First-principles data

Crystal, Space group, Functional, Result
CdCu2SiTe2S2, "Fmm2, no. 42", r2SCAN, mean Bader basin volume (Cu) 15.4 Å³; mean Bader basin volume (Cd) 21.5 Å³; mean Bader basin volume (Si) 11.0 Å³; mean Bader basin volume (Te) 35.2 Å³; mean Bader basin volume (S) 26.3 Å³
Ca3Au7Ge4, C2/m, r2SCAN, mean Bader basin volume (Ca) 13.6 Å³; mean Bader basin volume (Au) 24.0 Å³; mean Bader basin volume (Ge) 18.2 Å³
Ca2PbGeCl8, P2/m, r2SCAN+rVV10, mean Bader basin volume (Ca) 13.3 Å³; mean Bader basin volume (Pb) 24.0 Å³; mean Bader basin volume (Ge) 16.5 Å³; mean Bader basin volume (Cl) 33.0 Å³
La3Au4Zn2, C2/m, r2SCAN, mean Bader basin volume (La) 22.1 Å³; mean Bader basin volume (Au) 27.6 Å³; mean Bader basin volume (Zn) 17.7 Å³
Zn3Ni12W, "P4/mmm, no. 123", r2SCAN, mean Bader basin volume (W) 13.0 Å³; mean Bader basin volume (Ni) 11.1 Å³; mean Bader basin volume (Zn) 10.5 Å³
TiPdCuZn, F-43m, r2SCAN, mean Bader basin volume (Ti) 9.9 Å³; mean Bader basin volume (Pd) 19.0 Å³; mean Bader basin volume (Cu) 14.3 Å³; mean Bader basin volume (Zn) 12.8 Å³
Ac2SbH3, "C2/m, no. 12", r2SCAN, mean Bader basin volume (Ac) 25.8 Å³; mean Bader basin volume (Sb) 44.6 Å³; mean Bader basin volume (H) 10.4 Å³
CaMnO2, P4/mmm, r2SCAN+U, mean Bader basin volume (Ca) 10.6 Å³; mean Bader basin volume (Mn) 10.8 Å³; mean Bader basin volume (O) 14.0 Å³
CdZn4Se5, I-4m2, r2SCAN, mean Bader basin volume (Cd) 21.6 Å³; mean Bader basin volume (Zn) 14.8 Å³; mean Bader basin volume (Se) 31.6 Å³
V8Ta3Hf, "P3m1, no. 156", r2SCAN, mean Bader basin volume (Hf) 14.9 Å³; mean Bader basin volume (Ta) 18.7 Å³; mean Bader basin volume (V) 13.9 Å³
C6H12PON3, R3m, r2SCAN+rVV10, mean Bader basin volume (C) 8.1 Å³; mean Bader basin volume (H) 5.8 Å³; mean Bader basin volume (P) 5.5 Å³; mean Bader basin volume (O) 20.7 Å³; mean Bader basin volume (N) 10.6 Å³
Ta3Nb4Mo2, C2/m, r2SCAN, mean Bader basin volume (Ta) 17.6 Å³; mean Bader basin volume (Nb) 16.9 Å³; mean Bader basin volume (Mo) 18.1 Å³
CsKB2H8, "R-3m, no. 166", r2SCAN, mean Bader basin volume (Cs) 38.7 Å³; mean Bader basin volume (K) 21.6 Å³; mean Bader basin volume (B) 4.1 Å³; mean Bader basin volume (H) 12.1 Å³
Tl3K2RbBr6, "C2/m, no. 12", r2SCAN+rVV10, mean Bader basin volume (Rb) 28.5 Å³; mean Bader basin volume (K) 22.1 Å³; mean Bader basin volume (Tl) 33.6 Å³; mean Bader basin volume (Br) 43.8 Å³
WNaCsS4, "P21/m, no. 11", r2SCAN+rVV10, mean Bader basin volume (Cs) 38.1 Å³; mean Bader basin volume (Na) 9.9 Å³; mean Bader basin volume (W) 14.8 Å³; mean Bader basin volume (S) 34.6 Å³
NiRh2Ir, I4/mmm, r2SCAN, mean Bader basin volume (Ni) 9.9 Å³; mean Bader basin volume (Rh) 13.5 Å³; mean Bader basin volume (Ir) 15.6 Å³
GaKCs2P2, "Ibam, no. 72", r2SCAN+rVV10, mean Bader basin volume (Cs) 40.1 Å³; mean Bader basin volume (K) 20.2 Å³; mean Bader basin volume (Ga) 15.2 Å³; mean Bader basin volume (P) 36.9 Å³
Ga4Zn2Ta, "I4/mmm, no. 139", r2SCAN, mean Bader basin volume (Ta) 15.8 Å³; mean Bader basin volume (Zn) 15.3 Å³; mean Bader basin volume (Ga) 17.6 Å³
SnPd14V, "P4/mmm, no. 123", r2SCAN, mean Bader basin volume (V) 10.2 Å³; mean Bader basin volume (Pd) 15.5 Å³; mean Bader basin volume (Sn) 14.5 Å³
Ba2Zn3Si, Fmmm, r2SCAN, mean Bader basin volume (Ba) 29.5 Å³; mean Bader basin volume (Zn) 25.3 Å³; mean Bader basin volume (Si) 31.5 Å³
Rh3HfB, "Pm-3m, no. 221", r2SCAN, mean Bader basin volume (Hf) 13.0 Å³; mean Bader basin volume (Rh) 16.6 Å³; mean Bader basin volume (B) 5.9 Å³
Ho6Cu16Al7, Fm-3m, r2SCAN, mean Bader basin volume (Ho) 17.4 Å³; mean Bader basin volume (Cu) 17.2 Å³; mean Bader basin volume (Al) 10.4 Å³
Rh6Mo3V, "P21/m, no. 11", r2SCAN, mean Bader basin volume (V) 9.8 Å³; mean Bader basin volume (Mo) 13.2 Å³; mean Bader basin volume (Rh) 15.3 Å³
MgPtAl3, Pnma, r2SCAN, mean Bader basin volume (Mg) 7.4 Å³; mean Bader basin volume (Pt) 39.4 Å³; mean Bader basin volume (Al) 14.0 Å³
Ca2Cu4InSn3, P-4m2, r2SCAN, mean Bader basin volume (Ca) 14.9 Å³; mean Bader basin volume (Cu) 18.4 Å³; mean Bader basin volume (In) 23.6 Å³; mean Bader basin volume (Sn) 27.0 Å³
PdCuSe3, "P21/m, no. 11", r2SCAN, mean Bader basin volume (Cu) 15.3 Å³; mean Bader basin volume (Pd) 16.5 Å³; mean Bader basin volume (Se) 24.0 Å³
Cu2NiLa3, "Pnma, no. 62", r2SCAN, mean Bader basin volume (La) 26.1 Å³; mean Bader basin volume (Ni) 19.0 Å³; mean Bader basin volume (Cu) 24.9 Å³
Na3OsH7, P42/mnm, r2SCAN, mean Bader basin volume (Na) 9.6 Å³; mean Bader basin volume (Os) 19.3 Å³; mean Bader basin volume (H) 10.1 Å³
Al3ZnTi2, "Cmmm, no. 65", r2SCAN, mean Bader basin volume (Ti) 12.2 Å³; mean Bader basin volume (Zn) 18.0 Å³; mean Bader basin volume (Al) 16.8 Å³
C9H16BF4FeN5O3, Cc, r2SCAN+rVV10, mean Bader basin volume (F) 15.8 Å³
Ga5CoZr, "P4/mmm, no. 123", r2SCAN, mean Bader basin volume (Zr) 14.5 Å³; mean Bader basin volume (Co) 13.3 Å³; mean Bader basin volume (Ga) 16.6 Å³
MnPS, Pmn21, r2SCAN, mean Bader basin volume (Mn) 10.9 Å³; mean Bader basin volume (P) 19.8 Å³; mean Bader basin volume (S) 21.5 Å³